First-principles data

Task: estimate the DFT (r2SCAN) result for antiperovskite Sm3SnC.
Answer: ΔHf -0.7 eV/atom

Q: What does DFT (r2SCAN) give for SrAl2Si2 (P-3m1)?
A: The ΔHf is -0.4 eV/atom.

Q: What does DFT (r2SCAN) give for Li3LuF6 (P-31c, no. 163)?
A: The ΔHf is -3.5 eV/atom.

Q: What does r2SCAN+rVV10 give for HfZrSe3S3 (Pm)?
A: The ΔHf is -1.3 eV/atom.

Task: estimate the r2SCAN+U result for NaNiMoF6 (R3).
Answer: ΔHf -2.7 eV/atom

Q: What does r2SCAN+rVV10 give for ordered Mg0.5Hg0.5Te (Pmc21, no. 26)?
A: The ΔHf is -0.6 eV/atom.

Task: estimate the PET-OMAD-S (machine-learned potential) result for YGaPb (F-43m, no. 216).
Answer: ΔHf -0.3 eV/atom

Task: estimate the r2SCAN+rVV10 result for RbTl2Cr3O12 (C2/m, no. 12).
Answer: ΔHf -1.7 eV/atom